Simulation summary

HgZn$_{4}$S$_{3}$Se$_{2}$ (Imm2, No. 44) | GGA-PBEsol | cell volume V 431.1 Å³ | number of formula units Z 2 | volume per atom 21.55 Å³
C$_{2}$H$_{8}$Co$_{3}$O$_{10}$S$_{2}$ (P2$_{1}$/c, No. 14) | r2SCAN+rVV10 | cell volume V (Z = 2) 457.5 Å³
BaPdSi$_{2}$ (Cmcm, No. 63) | r2SCAN meta-GGA | cell volume V 353.8 Å³ | number of formula units Z 4 | volume per atom 22.11 Å³
TiW$_{5}$Al$_{2}$ (P-4m2, No. 115) | HSE06 hybrid DFT | cell volume V (8 atoms) 122.6 Å³
Ag2Te (Fd-3m) | r2SCAN+rVV10 | cell volume V 1798 Å³ | number of formula units Z 24
cubic perovskite PbTiO$_{3}$ | MACE-MPA-0 (machine-learned potential) | cell volume V 62.80 Å³ | number of atoms in the cell 5
BaCu$_{4}$Sn$_{2}$ (I4/mcm, No. 140) | r2SCAN meta-GGA | cell volume V 542.1 Å³ | number of atoms in the cell 28 | volume per atom 19.36 Å³
CsCl (F-43m) | GGA-PBEsol | cell volume V 446.9 Å³ | number of atoms in the cell 8
NiAs-type MoN (P6$_{3}$/mmc, No. 194) | DFT-LDA | cell volume V 38.48 Å³ | number of formula units Z 2
tetragonal Na$_{3}$SbS$_{4}$ | HSE06+D3 | cell volume V (16 atoms) 341.4 Å³
BaS3 (P-421m) | r2SCAN meta-GGA | cell volume V (Z = 2) 201.0 Å³ | volume per atom 25.12 Å³
BaP3 (C2/m) | PET-OMat-S (machine-learned potential) | cell volume V (Z = 4) 406.9 Å³
In2Zr3OF12 (R-3m) | r2SCAN meta-GGA | cell volume V (hexagonal axes) 1544 Å³ | number of atoms in the cell 108
orthorhombic Cu2GeSe3 (Imm2) | r2SCAN+SOC | cell volume V (Z = 2) 258.9 Å³
Tl$_{2}$Bi$_{2}$SnS$_{6}$ (P-31m, No. 162) | r2SCAN+rVV10 | cell volume V (11 atoms) 301.6 Å³
Ca$_{2}$Pd$_{3}$AgSn$_{4}$ (P-4m2, No. 115) | MACE-MPA-0 (machine-learned potential) | cell volume V (10 atoms) 234.2 Å³
SiSn (P3m1, No. 156) | PW91 | cell volume V 281.2 Å³ | number of formula units Z 5
AlB2-type HfB2 (P6/mmm) | HISS | cell volume V (Z = 1) 29.33 Å³
Zr$_{3}$RhAl$_{3}$Ge$_{2}$ (P-62m, No. 189) | mBEEF | cell volume V 153.0 Å³ | number of atoms in the cell 9
TiIrGe (P-6m2, No. 187) | r2SCAN meta-GGA | cell volume V 44.90 Å³ | number of atoms in the cell 3
LuInO$_{3}$ (R-3, No. 148) | r2SCAN meta-GGA | cell volume V (hexagonal axes, 30 atoms) 395.7 Å³
Tl2TeS2 (Pnnm) | GGA-PBE | cell volume V 291.2 Å³ | number of formula units Z 2 | volume per atom 29.12 Å³
Ti$_{2}$TaZrN$_{4}$ (I4/mmm, No. 139) | HSE06 hybrid DFT | cell volume V (Z = 2) 165.2 Å³
tetragonal Mo5Si3 (I4/mcm) | MACE-MPA-0 (machine-learned potential) | cell volume V 456.4 Å³ | number of atoms in the cell 32 | volume per atom 14.26 Å³
alpha-Sr$_{2}$V$_{2}$O$_{7}$ (P-1, No. 2) | r2SCAN meta-GGA | cell volume V (Z = 4) 640.2 Å³
In$_{2}$Te (R-3m, No. 166) | r2SCAN meta-GGA | cell volume V (hexagonal axes) 562.4 Å³ | number of atoms in the cell 18
CsNi$_{2}$As$_{2}$ (C2/c, No. 15) | r2SCAN meta-GGA | cell volume V (Z = 4) 461.4 Å³
PdSb2O6 (P-31m) | r2SCAN meta-GGA | cell volume V (9 atoms) 110.7 Å³ | volume per atom 12.30 Å³
Pd$_{2}$BiSe (P-6m2, No. 187) | r2SCAN+rVV10 | cell volume V 81.44 Å³ | number of atoms in the cell 4
Mg$_{5}$CdTe$_{2}$SSe$_{3}$ (Pmm2, No. 25) | HSE06 hybrid DFT | cell volume V (12 atoms) 267.4 Å³
CsNa$_{2}$Pb$_{2}$Cl$_{7}$ (I4/mmm, No. 139) | GGA-PBEsol | cell volume V (48 atoms) 1455 Å³ | volume per atom 30.31 Å³
ZrTa2C2 (R-3m) | r2SCAN+rVV10 | cell volume V (hexagonal axes, 15 atoms) 201.3 Å³